Simulation summary

Crystal  Space group  Method  Result
Ta2CuPS2  P6_3mc  LDA  unit cell volume (12 atoms) 184.1 Å³
barium magnesium sulfide Ba5MgS6  C2/m  SevenNet-0 (machine-learned potential)  unit cell volume (24 atoms) 745.0 Å³
lanthanum scandium indium oxide La2ScInO6  P2_1/c  PBE  volume of the conventional unit cell (Z = 2) 279.7 Å³; volume per atom 13.99 Å³
yttrium scandium aluminum nitride YSc2AlN4  Pm  rMS-RPBEl  unit cell volume 111.3 Å³; number of atoms in the cell 8
antiperovskite InSc3N  -  r2SCAN  unit-cell volume 88.35 Å³; number of atoms in the cell 5
L21 SnCo2Sc  -  r2SCAN  unit cell volume (16 atoms) 240.5 Å³
W3TiS4Se4  P3m1  rVV10  unit cell volume (Z = 1) 242.9 Å³; volume per atom 20.24 Å³
Pu2O3  Ia-3  r2SCAN  cell volume (80 atoms) 1330 Å³